First-principles data

[r2SCAN] RhPd4Zn5 [P4/mmm]: highest phonon energy ħω_max = 30 meV
[r2SCAN] Mo5Si3 [P63/mcm]: highest phonon energy ħω_max = 58 meV
[r2SCAN] Ca3PtAl3Ge2 [P-62m]: highest phonon energy ħω_max = 42 meV
[r2SCAN] cubic PtSbS [P2₁3, no. 198]: highest phonon energy ħω_max = 36 meV
[r2SCAN] hexagonal ScPtIn [P6̄2m, no. 189]: highest phonon energy ħω_max = 28 meV
[PBEsol with spin–orbit coupling] tetragonal Ag₃SnTe₄ [I4̄2m, no. 121]: highest phonon energy ħω_max = 21 meV
[PBEsol with spin–orbit coupling] hexagonal Sc₄C₂SbSe [P6̄m2, no. 187]: highest phonon energy ħω_max = 69 meV
[r2SCAN] tetragonal Ta₂Se [P4/nmm, no. 129]: highest phonon energy ħω_max = 26 meV
[r2SCAN] HoCuGe [P63mc]: highest phonon energy ħω_max = 29 meV
[r2SCAN] orthorhombic CoGaAl [Pnma, no. 62]: highest phonon energy ħω_max = 48 meV
[PBEsol with spin–orbit coupling] LaAgSb2 [P4/nmm]: highest phonon energy ħω_max = 20 meV
[PBEsol with spin–orbit coupling] hexagonal WRu₃ [P6̄m2, no. 187]: highest phonon energy ħω_max = 31 meV